Calculated properties

As measured, unstrained VAu4 (I4/m) has a saturation moment per atom of 0.2 μB (approximate, one of several experimental values). We ran HSE06 on VAu₄ (C2/m, No. 12) ((001) biaxial strain, ε = -1.6%) and found that its magnetization M is 0.00 Bohr magnetons per atom.
We ran r²SCAN on SnIrSe (P2₁/c, No. 14) (at T = 600 K) and found that its lattice thermal conductivity is 6.8 W m⁻¹ K⁻¹, its monoisotopic lattice thermal conductivity is 6.9 W m⁻¹ K⁻¹, its lattice contribution to the thermal conductivity with 100 nm grains is 4.1 W m⁻¹ K⁻¹, its lattice thermal diffusivity is 3.4 mm²/s, its heat capacity at constant volume (Cv) is 2.01 MJ/(m³ K) and its anharmonic linewidth/frequency (heat-capacity-weighted, %) is 1.0.
We ran r2SCAN+rVV10 on C₂₄H₁₆Cl₂Cu₂N₂O₂ (P1̄, No. 2) and found that its ⟨V_Bader⟩(N) is 12.6 Å³, its ⟨V_Bader⟩(H) is 6.3 Å³, its ⟨V_Bader⟩(Cu) is 13.8 Å³, its ⟨V_Bader⟩(C) is 10.1 Å³, its ⟨V_Bader⟩(O) is 14.1 Å³ and its ⟨V_Bader⟩(Cl) is 27.0 Å³.
When Sc₃Hf₃NbN₈ (R3̄m, No. 166) is calculated with r²SCAN, the N(EF) with SOC is 0.16 per eV per atom and the binding energy per atom relative to free atoms (SOC included) is 6.87 eV/atom.
When Al2SbP (I-42d) is calculated with r²SCAN, the formation enthalpy is -0.47 eV/atom.
We ran r2SCAN+rVV10 on RbCrP₂Se₇ (C2, No. 5) and found that its hole eff. mass (2° from [101]) is 0.99 mₑ, its hole eff. mass (19° from [101̄]) is 7.9 mₑ and its hole effective mass along the b axis is 47 mₑ.
We ran r2SCAN+rVV10 on K₅AmTaP₄ (Cc, No. 9) and found that its ⟨V_Bader⟩(K) is 22.8 Å³, its ⟨V_Bader⟩(Am) is 26.7 Å³, its ⟨V_Bader⟩(Ta) is 16.4 Å³ and its ⟨V_Bader⟩(P) is 40.8 Å³.
We ran r²SCAN on MgRhCu₄ (F4̄3m, No. 216) and found that its number of electrons in occupied 4d states per Rh atom is 8.7, its rhodium 4d band centre (filled states only, Fermi level at zero) is -1.82 eV, its number of electrons in occupied 3d states per Cu atom is 9.8 and its copper 3d band centre (filled states only, Fermi level at zero) is -3.07 eV.
When K₂YbMgBi₂ (P4̄m2, No. 115) (at T = 600 K) is calculated with r2SCAN+rVV10, the cubic force at classical thermal amplitudes (% of harmonic) is 30, the 4ph percentage of the scattering rate of heat-carrying modes is 14 and the tunnelling contribution as a percentage of thermal conductivity is 8.
We ran r2SCAN with spin–orbit coupling on NbP2 (C2/m) (remark: The undoped crystal's own electrons and holes change the coefficient by 10 μV/K or more up to 10²⁰ per cm³ at 300 K, up to 10²¹ at 600 K and up to 10²¹ at 900 K, and the second set's often at heavier doping and lower temperature too. Those values, of which some even have their sign reversed, hang on the overlap, and on giving electrons and holes the same relaxation time. r2SCAN can close a real gap. HSE06 gives these bands no gap) and found that its intrinsic conductivity per unit relaxation time (σ/τ) along the best-conducting principal axis at T = 300 K is 41 ×10¹⁸ per Ω m s, its intrinsic conductivity per unit relaxation time (σ/τ) along the best-conducting principal axis at T = 600 K is 47 ×10¹⁸ per Ω m s, its intrinsic conductivity per unit relaxation time (σ/τ) along the best-conducting principal axis at T = 900 K is 57 ×10¹⁸ per Ω m s, its undoped conductivity-to-relaxation-time ratio in the second most conductive principal direction at 300 K is 14 ×10¹⁸ per Ω m s, its undoped conductivity-to-relaxation-time ratio in the second most conductive principal direction at 600 K is 17 ×10¹⁸ per Ω m s and its undoped conductivity-to-relaxation-time ratio in the second most conductive principal direction at 900 K is 25 ×10¹⁸ per Ω m s.
When ordered Ga₀.₅Al₀.₅IrTe₄ (Cm, No. 8) is calculated with HSE06, the calculated smallest direct band-gap energy Eg,dir is 0.73 eV.
When the complex formed by Sc replacing Zr and Ca replacing Zr in baddeleyite (zirconium(IV) oxide) is calculated with PBE0 (remark: the host may rearrange around Ca_Zr–Sc_Zr(-1); the host may rearrange around Ca_Zr(0)), the binding energy of the complex (Ca_Zr× + Sc_Zr′ -> (Ca_Zr-Sc_Zr)′, energy cost of separating the pair) is 0.44 eV.